DFT-LDA run on Ti3Ru [Immm] finished: total magnetic moment = 0.00 μB per formula unit
DFT-LDA run on Sc2Co3Ga [P6_3/mmc] finished: net magnetic moment per formula unit = 2.06 μB
DFT (r2SCAN) run on Ca2Pt2Be [Immm] finished: net moment = 0.00 μB/formula unit
DFT-LDA run on Co2PdPtNi8 [C2/m] (remark: another spin order may be lower) finished: total magnetic moment = 9.08 μB/formula unit